First-principles data

PBEsol with spin–orbit coupling run on Li2PtIn (F-43m) finished: vF,rms = 0.88 ×10⁶ m/s, ħω_ln = 10 meV, Allen–Dynes root-mean-square phonon frequency ω2 = 20 meV, λ⟨ω²⟩ = 160 meV², phonon energy ħω where cumulative λ(ω) reaches λ/2 = 7.3 meV, highest phonon energy ħω_max = 49 meV
PBEsol with spin–orbit coupling run on LaPtGe2 (Cmcm) finished: vF,rms = 0.59 ×10⁶ m/s, ħω_ln = 10 meV, Allen–Dynes root-mean-square phonon frequency ω2 = 13 meV, λ⟨ω²⟩ = 87 meV², phonon energy ħω where cumulative λ(ω) reaches λ/2 = 9.4 meV, highest phonon energy ħω_max = 30 meV
r²SCAN run on SrIn2 (P63/mmc) finished: vF,rms = 0.55 ×10⁶ m/s, density of states at the Fermi level for both spins = 0.10 per eV per atom, electron–phonon coupling constant λ = 0.09, transport electron-phonon coupling constant = 0.09, phonon energy at which the cumulative transport electron-phonon coupling reaches half its total = 11 meV, energy below which phonons contribute half of the electrical resistivity at 77 K = 9.4 meV